Computed values

Calculations on NaLaTc2O6 (Pmn21) (bands: pbesol) with DFT (PBEsol) yield a width W of the frontier d bands of 3.11 eV, a strongest hopping in the frontier d bands of 0.346 eV and a spread of the frontier d orbitals' levels of 0.07 eV.